| crystal | space group | functional | width of hyperbolic range [eV] | mean interband ε2 from 800 to 2500 nm |
|---|---|---|---|---|
| intermetallic CaMgAuGa | C2/m | r2SCAN meta-GGA | 0.00 | 41 |
| Sc3Ag | Imma | r2SCAN meta-GGA | 0.00 | 34 |
| ordered YPd₂Sn₀.₅Ge₁.₅ | P4̄m2 | r2SCAN meta-GGA | 0.00 | 25 |
| intermetallic Mg₅TiZn₆ | Cmmm | r2SCAN meta-GGA | 0.00 | 58 |
| intermetallic Sc₂PdGa | P4/mmm | r2SCAN meta-GGA | 0.00 | 19 |
| SrCaPd2Ga4 | Amm2 | r2SCAN meta-GGA | 0.00 | 34 |
| CaAg3Al5 | Cmcm | r2SCAN meta-GGA | 0.00 | 45 |
| intermetallic Mg₂AgBi | P4/mmm | r2SCAN meta-GGA | 0.00 | 49 |
| intermetallic CaMg₂Ga₄ | C2/c | r2SCAN meta-GGA | 0.00 | 39 |
| intermetallic Mg₂RhIn₃ | P6₃/mmc | r2SCAN meta-GGA | 0.00 | 37 |
| magnesium zirconium nitride MgZr₃N | Cmcm | r2SCAN meta-GGA | 0.00 | 28 |
| niobium vanadium phosphide NbVP | Pnma | r2SCAN meta-GGA | 0.00 | 46 |
| Sr2PdPtIn4 | Amm2 | r2SCAN meta-GGA | 0.00 | 29 |
| intermetallic Au₅In₃ | Cmcm | r2SCAN meta-GGA | 0.00 | 72 |